compound; space group; theory; result
monoclinic potassium antimonide (KSb); #14; PBEsol; "conventional cell volume 597.8 Å³; number of formula units Z 8"
orthorhombic CaZnSO; #25; PBEsol; conventional cell volume (8 atoms) 134.4 Å³
tetragonal Mn₂Co₄SiGe; #123; MACE-MPA-0 (machine-learned potential); "conventional cell volume 91.25 Å³; number of formula units Z 1"
Al3GaAs4; P-43m; PET-OMAD-S (machine-learned potential); "conventional cell volume 183.0 Å³; number of formula units Z 1"
NaCl (table salt); -; r2SCAN0; "conventional cell volume 175.4 Å³; number of formula units Z 4"
monoclinic nickel manganese iron fluoride (NiMnFeF₆); #8; r2SCAN+U; "conventional cell volume 223.6 Å³; number of formula units Z 2"
tetragonal manganese gold zinc nitride (Mn₆AuZnN₂); #123; LDA; "conventional cell volume 105.1 Å³; number of formula units Z 1"
tetragonal titanium tantalum oxide (TiTaO₄); #109; r²SCAN; "conventional cell volume 271.4 Å³; number of formula units Z 4"
CsAlS2; C2/c; MACE-MPA-0 (machine-learned potential); "conventional cell volume 517.1 Å³; number of formula units Z 4; volume per atom 32.32 Å³"
double perovskite strontium aluminum tantalate; #225; r²SCAN; conventional cell volume (Z = 4) 472.2 Å³
C14 Laves phase TiCr₂; -; revPBE; "conventional cell volume 164.2 Å³; number of formula units Z 4"
tetragonal yttrium iron silicide (YFe₂Si₂); #139; r2SCAN+rVV10; "conventional cell volume 154.7 Å³; number of atoms in the cell 10"